First-principles data

r2SCAN with HSE06 band edges run on PtTa on amorphous SiO2 (remark: a learned potential made the glass; doubtful) finished: p-SBH = 4.94 eV
r2SCAN with hybrid band edges run on a-Al0.9Si0.1O0.94N0.4 in contact with 4H-SiC (remark: a learned potential made the glass) finished: valence band discontinuity (barrier for holes) = 1.55 eV
r2SCAN with HSE06 band edges run on Sb3Ti on a-HfO2 (remark: a learned potential made the glass; doubtful) finished: p-SBH = 3.60 eV
r2SCAN with HSE06 band edges run on W2B/β-Ga2O3(100) interface (remark: this method failed its lab check) finished: p-SBH = 3.86 eV
r2SCAN with HSE06 band edges run on largely disordered Pb on amorphous ZrO2 with 7 O/nm² between them (remark: a learned potential made the glass; doubtful) finished: p-SBH = 3.113 eV
r2SCAN with HSE06 band edges run on crystalline Ti3W on a-Al2O3, with 4.5 O/nm² at the interface (remark: a learned potential made the glass; doubtful) finished: p-SBH = 4.463 eV
r2SCAN with HSE06 band edges run on Bi3Tl on amorphous HfO2 (remark: a learned potential made the glass; doubtful) finished: p-SBH = 3.671 eV
r2SCAN with hybrid band edges run on a-Sc0.6Zr0.4O1.7 in contact with GaN (remark: a learned potential made the glass) finished: valence band discontinuity (barrier for holes) = 1.22 eV
r2SCAN with HSE06 band edges run on Hf3Sc on a-HfO2 (remark: a learned potential made the glass; doubtful) finished: p-SBH = 4.39 eV
r2SCAN with HSE06 band edges run on crystalline ReRu on amorphous HfO2 with 7 O/nm² between them (remark: a learned potential made the glass; doubtful) finished: p-SBH = 2.689 eV
r2SCAN with HSE06 band edges run on Ag3Sr on amorphous SiO2 (remark: a learned potential made the glass; doubtful) finished: p-SBH = 6.293 eV
r2SCAN with HSE06 band edges run on crystalline W3YN4 on a-HfO2, with 4.5 O/nm² at the interface (remark: a learned potential made the glass; doubtful) finished: p-SBH = 3.544 eV
r2SCAN with HSE06 band edges run on Au on amorphous ZrO2 (remark: a learned potential made the glass; doubtful) finished: p-SBH = 3.01 eV
r2SCAN with HSE06 band edges run on crystalline Hf on a-ZrO2 (remark: a learned potential made the glass; doubtful) finished: p-SBH = 4.272 eV
r2SCAN with hybrid band edges run on a-Si0.8Al0.2O0.76N0.76 in contact with 4H-SiC (remark: a learned potential made the glass) finished: valence band discontinuity (barrier for holes) = 1.038 eV
r2SCAN+rVV10 with HSE06 band edges run on ThRh3(110) [Pm-3m]/Ba2BiSbO6(11-20) [R-3] stack (remark: this method failed a lab check: a barrier's change between two metals on one substrate) finished: p-SBH = 1.91 eV
r2SCAN with HSE06 band edges run on crystalline MoN on a-HfSiO4 (remark: a learned potential made the glass; doubtful) finished: p-SBH = 4.696 eV
r2SCAN with hybrid band edges run on amorphous AlLuO3 on GaN (remark: a learned potential made the glass) finished: valence band discontinuity (barrier for holes) = 1.33 eV
r2SCAN with HSE06 band edges run on crystalline Zr3NbN4 on a-ZrO2 (remark: a learned potential made the glass; doubtful) finished: p-SBH = 4.265 eV
r2SCAN with HSE06 band edges run on crystalline Mo on a-Al2O3, with 2 O/nm² at the interface (remark: a learned potential made the glass; doubtful) finished: p-SBH = 4.149 eV
r2SCAN with hybrid band edges run on a-Mg0.6Al0.4O1.2 in contact with 4H-SiC (remark: a learned potential made the glass) finished: valence band discontinuity (barrier for holes) = 2.837 eV
r2SCAN with hybrid band edges run on a-Al0.5Ge0.5O1.5N0.17 in contact with GaN (remark: a learned potential made the glass) finished: valence band discontinuity (barrier for holes) = 1.073 eV
r2SCAN with HSE06 band edges run on crystalline Zr on a-HfSiO4 (remark: a learned potential made the glass; doubtful) finished: p-SBH = 4.92 eV
r2SCAN with HSE06 band edges run on PbW on amorphous HfO2 (remark: a learned potential made the glass; doubtful) finished: p-SBH = 3.73 eV
r2SCAN with hybrid band edges run on amorphous Ba0.7Sc0.3O1.15 on 4H-SiC (remark: a learned potential made the glass) finished: valence band discontinuity (barrier for holes) = 1.342 eV
r2SCAN with HSE06 band edges run on largely disordered Zr3Rh on a-Al2O3, with 7 O/nm² at the interface (remark: a learned potential made the glass; doubtful) finished: p-SBH = 4.663 eV
r2SCAN+rVV10 with HSE06 band edges run on Ni3P(110) [I-4]/SnS(100) [Pnma] stack (remark: this method failed a lab check: a barrier's change between two metals on one substrate) finished: p-SBH = 0.76 eV
r2SCAN+rVV10 with HSE06 band edges run on ZrTe5(021) [Cmcm]/InSb(110) [F-43m] stack (remark: this method failed a lab check: a barrier's change between two metals on one substrate) finished: p-SBH = 0.477 eV
r2SCAN with HSE06 band edges run on largely disordered MgTc on a-Al2O3, with 2 O/nm² at the interface (remark: a learned potential made the glass; doubtful) finished: p-SBH = 4.255 eV
r2SCAN with hybrid band edges run on a-Ga0.7Si0.3O1.65 in contact with 4H-SiC (remark: a learned potential made the glass) finished: valence band discontinuity (barrier for holes) = 2.938 eV
r2SCAN with hybrid band edges run on a-Si0.7Ga0.3O1.85 in contact with GaN (remark: a learned potential made the glass) finished: valence band discontinuity (barrier for holes) = 1.957 eV
r2SCAN with HSE06 band edges run on crystalline Ti3ScN4 on a-HfO2 (remark: a learned potential made the glass; doubtful) finished: p-SBH = 4.399 eV